DFT results

Ca2PbMgBr8 (P2/m) by r²SCAN shifted to the HSE06 gap + spin-orbit coupling -> E_onset (direct absorption, α = 1/μm) 3.84 eV, computed optical absorption onset relative to E_g 0.23 eV, E_onset (direct absorption, α = 10/μm) 3.96 eV, α_dir(589 nm) 0.00 per μm, ideal solar cell efficiency for a 0.5 μm thick absorber with direct absorption only 0.2 %
SrAg2GaAl (P4/nmm) by r²SCAN -> Ga quadrupolar coupling magnitude 18.5 MHz, highest nuclear quadrupole resonance frequency of gallium 9.27 MHz, EFG tensor eigenvalue V_zz for Al 0.03 ×10²¹ V/m²
ScRu2P2 (I4/mmm) by r²SCAN -> heat of formation -1.04 eV per atom
Sr2Rh5B4 (Fmmm) by r²SCAN -> Fermi-level DOS projected onto Sr 4d orbitals (per eV per Sr atom) 0.21, Fermi-level DOS projected onto Rh 4d orbitals (per eV per Rh atom) 0.37, Fermi-level DOS projected onto B 2p orbitals (per eV per B atom) 0.43
Ag2CdSiS2Se2 (C2), +1.6% biaxial strain in the (001) plane, other dimensions held by PBEsol -> hole effective mass (harmonic mean over directions) 1.035 m_0, median energy of optical excitations 4.489 eV, E_strain 4.372 meV atom⁻¹, mean biaxial stress (tension positive) 1.971 GPa
Hg3SeS2 (Cmc21) by r²SCAN+rVV10 -> EFG tensor eigenvalue V_zz for Se -0.86 ×10²¹ V/m², EFG asymmetry parameter η at the Se site 0.88, EFG tensor eigenvalue V_zz for S -0.35 ×10²¹ V/m², EFG asymmetry parameter η at the S site 0.96, S quadrupolar coupling magnitude 0.588 MHz, highest nuclear quadrupole resonance frequency of sulfur 0.336 MHz
KNaSrSn (F-43m) by PBEsol -> hole effective mass (harmonic mean over directions) 0.284 m_0, VRH shear modulus G 13.36 GPa, VRH Young's modulus 32.82 GPa, elastic tensor component C11 33.99 GPa, elastic tensor component C12 13.19 GPa
La6P2NS3 (C2/m) by r²SCAN+rVV10 -> reflectivity (450 nm) 25 %, reflectivity (550 nm) 19 %, reflectivity (633 nm) 8 %, reflectivity (650 nm) 7 %
HgP (R-3m) by r²SCAN (remark: with spin-orbit coupling) -> formation energy ΔE_cp relative to the most competing phases 59 meV atom⁻¹
CaPdAuGa2 (I-4m2) by r²SCAN -> computed bandgap energy 0.00 eV
YbBi2O4I (P4/mmm) by r²SCAN -> EFG tensor eigenvalue V_zz for Bi -22.2 ×10²¹ V/m², EFG asymmetry parameter η at the Bi site 0.00, Bi quadrupolar coupling magnitude 227 MHz, highest nuclear quadrupole resonance frequency of bismuth 37.8 MHz, EFG tensor eigenvalue V_zz for O 5.87 ×10²¹ V/m², EFG asymmetry parameter η at the O site 0.78
Mg3Zr2 (R-3m) by r²SCAN -> unscreened free-electron (Drude) plasma energy 3.62 eV, lowest of the three principal unscreened plasma energies 3.02 eV, lowest plasmon energy ħω_pl 12.75 eV, plasmonic figure of merit −ε′/ε″ at 633 nm 0.87, opaque-surface solar absorptance α_sol 27 %, visible light transmittance of a 10 nm film 22 %